SnRhLa$_{3}$ (Amm2), Mössbauer hyperfine parameters of 119Sn | r2SCAN | isomer shift at Sn nuclei (CaSnO$_{3}$ or SnO$_{2}$ standard) 1.86 mm/s | QS(Sn) 0.23 mm/s | Sn-site V$_{zz}$ -2.63 ×10²¹ V/m² | EFG asymmetry (Sn) 0.58
B$_{6}$As$_{5}$Sb (Pm) | MACE-MPA-0+D3(BJ) (machine-learned potential) | volume per atom 14.3 Å³/atom
PbSe$_{2}$ (C2/m) | r²SCAN+rVV10 | E(VB) − E(VB−1) 0.01 eV
Pt$_{2}$MnCa$_{2}$ (Immm) | r2SCAN | Ca-site V$_{zz}$ -2.60 ×10²¹ V/m² | EFG asymmetry (Ca) 0.78 | absolute value of eQV_zz/h at the calcium nucleus 2.57 MHz | highest Ca NQR frequency 0.515 MHz | Mn-site V$_{zz}$ 8.95 ×10²¹ V/m² | EFG asymmetry (Mn) 0.74